| formula | symmetry | system | functional | entropy at 298.15 K [J/(mol K)] | measured |
|---|---|---|---|---|---|
| hcp magnesium (Mg) | P6$_{3}$/mmc | at 1 GPa | PET-OMAD-S (machine-learned potential) | 30.41 | Mg (P63/mmc) at ambient pressure: standard entropy 32.69 J/(mol K) (298 K) |
| K$_{3}$Ba | Fm$\bar{3}$m | - | PBEsol | 248.92 | - |
| hexagonal niobium diboride (NbB2) | - | at 8 GPa | PBEsol | 37.08 | NbB2 (P6/mmm) at ambient pressure: standard entropy 37.7 J/(mol K) (298 K) |
| α-tantalum hemicarbide (Ta2C) | - | at 9 GPa | PBEsol | 69.66 | Ta2C (α, hexagonal, P-3m1) at ambient pressure: standard entropy 81.6 J/(mol K) (298 K) |
| TlYTe$_{2}$ | R$\bar{3}$m | - | PET-OMAD-S (machine-learned potential) | 200.48 | - |
| CaCd$_{2}$As$_{2}$ | P$\bar{3}$m1 | - | PBEsol | 200.60 | - |
| titanium monosulfide (TiS) | P$\bar{6}$m2 | - | PET-OMAD-S (machine-learned potential) | 39.58 | TiS (P63/mmc): standard entropy 56.48 J/(mol K) (298 K) |
| cadmium sulfide (CdS) | P6$_{3}$/mmc | - | PET-OMAD-S (machine-learned potential) | 78.52 | CdS (P63mc): standard entropy 17 cal/(mol K) (298.16 K) |
| calcium selenide (CaSe) | P6$_{3}$/mmc | - | PBEsol | 72.32 | CaSe (Fm-3m): standard entropy 67 J/(mol K) (single crystal, 298 K) |
| delafossite copper aluminum oxide (CuAlO2) | R$\bar{3}$m | at 8 GPa | PET-OMAD-S (machine-learned potential) | 63.92 | CuAlO2 (R-3m) at ambient pressure: standard entropy 67 J/(mol K) (298 K) |
| LiYS2 | R-3m | - | PBEsol | 113.08 | - |
| CdHgSeTe | P3m1 | - | PBEsol | 196.52 | - |